Computed values

At the LAK level, orthorhombic NbSi in Cmmm, orthorhombic shows a unit-cell volume (4 atoms) of 64.26 Å³.
According to PET-OMat-S (machine-learned potential), sulvanite-type Cu3TaSe4 in P-43m has a unit-cell volume (8 atoms) of 186.6 Å³.
According to DFT-PBEsol, Cu2Sn2As3Sb in C2 has a unit-cell volume of 395.3 Å³ and a number of formula units Z of 2.
At the PET-MAD-S 1.6 (machine-learned potential) level, tetragonal SrNbNO$_{2}$ in P4mm, tetragonal shows a unit-cell volume of 69.36 Å³ and a number of formula units Z of 1.
According to DFT-r2SCAN, cubic molybdenum monocarbide has a unit-cell volume of 82.88 Å³ and a number of atoms in the cell of 8.
According to DFT-r2SCAN, cubic Ag$_{2}$LaCu in F$\bar{4}$3m, cubic has a unit-cell volume (16 atoms) of 340.3 Å³.
At the DFT-PBEsol level, B2GaAl2N5 in I-4m2 shows a unit-cell volume (20 atoms) of 172.9 Å³.
At the TM level, cubic HfIr$_{3}$ in Pm$\bar{3}$m, cubic shows a unit-cell volume of 60.43 Å³, a number of formula units Z of 1 and a volume per atom of 15.11 Å³.
According to r2SCAN+U, triclinic magnesium cobalt diphosphate (MgCoP$_{2}$O$_{7}$) in P$\bar{1}$, triclinic has a unit-cell volume of 239.4 Å³ and a number of formula units Z of 2.
At the r2SCAN+rVV10 level, hexagonal LiSnP in P6$_{3}$mc, hexagonal shows a unit-cell volume of 142.4 Å³ and a number of atoms in the cell of 6.
According to MACE-MPA-0 (machine-learned potential), trigonal PdAuSb$_{2}$ in P$\bar{3}$m1, trigonal has a unit-cell volume (Z = 1) of 91.13 Å³ and a volume per atom of 22.78 Å³.
At the DFT-PBE level, trigonal ordered Ge$_{0.5}$Si$_{0.5}$O$_{2}$ in P321, trigonal shows a unit-cell volume of 207.8 Å³ and a number of atoms in the cell of 12.
According to DFT-PBE, hexagonal cesium trichlorocobaltate(II) (CsCoCl$_{3}$) in P6$_{3}$/mmc, hexagonal has a unit-cell volume of 282.0 Å³ and a number of formula units Z of 2.
According to PET-OMat-S+D3(BJ) (machine-learned potential), orthorhombic InAlS$_{3}$ in Cmc2$_{1}$, orthorhombic has a unit-cell volume of 440.3 Å³ and a number of formula units Z of 4.
At the DFT (LDA) level, monoclinic rubidium tetrachloroaurate(III) (RbAuCl$_{4}$) in P2$_{1}$/c, monoclinic shows a unit-cell volume (Z = 4) of 635.0 Å³.
At the DFT-PBEsol level, monoclinic Al$_{8}$C$_{3}$Ge$_{3}$ in C2/m, monoclinic shows a unit-cell volume (28 atoms) of 444.5 Å³.
According to PET-MAD-S 1.6 (machine-learned potential), cubic GeCSn$_{14}$ in F$\bar{4}$3m, cubic has a unit-cell volume of 2023 Å³ and a number of formula units Z of 4.
According to DFT-PBEsol, orthorhombic KUCuSe$_{3}$ in Cmcm, orthorhombic has a unit-cell volume (24 atoms) of 609.4 Å³.
According to DFT-PBEsol, hexagonal NiSn in P6$_{3}$/mmc, hexagonal has a unit-cell volume (Z = 2) of 67.04 Å³.
At the DFT-PBEsol level, PtCu4In in P-6m2 shows a unit-cell volume of 82.40 Å³ and a number of formula units Z of 1.
At the DFT-r2SCAN level, rhombohedral Sc$_{6}$TeS$_{12}$ in R$\bar{3}$, rhombohedral shows a unit-cell volume (hexagonal axes) of 1190 Å³ and a number of formula units Z of 3.
At the DFT-r2SCAN level, rhombohedral CaCoNi$_{2}$Ga$_{4}$ in R$\bar{3}$m, rhombohedral shows a unit-cell volume (hexagonal axes, 24 atoms) of 374.3 Å³.
At the DFT-PBEsol level, trigonal SnHg$_{3}$STe$_{3}$ in P3m1, trigonal shows a unit-cell volume (Z = 1) of 263.8 Å³.
At the r2SCAN+rVV10 level, hexagonal Ba$_{2}$PdAuBi$_{2}$ in P$\bar{6}$m2, hexagonal shows a unit-cell volume of 191.3 Å³ and a number of formula units Z of 1.